Computed values

r2SCAN meta-GGA run on Ba2PdWO6 (Fm-3m) finished: unit cell volume = 564.4 Å³, number of atoms in the cell = 40
DFT (PBEsol) run on CaLuB6C6 (#160) finished: cell volume (hexagonal axes) = 401.5 Å³, number of formula units Z = 3
DFT (PBEsol) run on BeCdGe2P4 (#82) finished: volume of the conventional unit cell = 313.9 Å³, number of atoms in the cell = 16
DFT (PBEsol) run on ordered NbAs0.75P0.25 (#8) finished: unit cell volume = 267.8 Å³, number of atoms in the cell = 16